First-principles data

Within GGA-PBEsol, MgZn5S2Te4 (space group No. 156) is found to have a Θ_D (elastic) of 233.2 K.
Ca2RuIrO6 (space group No. 12) was studied in r2SCAN+SOC, where its calculated band-gap energy equals 0.00 eV.
Electrons in Hf2ZrPd4Sb4 (space group I-42m) was studied in r2SCAN with spin–orbit coupling (remark: The undoped crystal's own electrons and holes change the coefficient by 10 μV/K or more up to 10¹⁹ per cm³ at 900 K, and the second set's often at heavier doping and lower temperature too. Those values hang on the gap, and on giving electrons and holes the same relaxation time. HSE06 gives these bands a gap of 0.93 eV), where its Seebeck coefficient at 600 K and a carrier concentration of 1e+18 cm⁻³ equals -679 μV/K, its Seebeck coefficient at 600 K and a carrier concentration of 1e+19 cm⁻³ equals -489 μV/K, its Seebeck coefficient at 600 K and a carrier concentration of 1e+20 cm⁻³ equals -296 μV/K and its Seebeck coefficient at 600 K and a carrier concentration of 1e+21 cm⁻³ equals -127 μV/K.
SrNi2Al (space group No. 194) was studied in r²SCAN, where its mean Sr Bader volume equals 20.9 Å^3, its mean Ni Bader volume equals 22.8 Å^3 and its mean Al Bader volume equals 12.4 Å^3.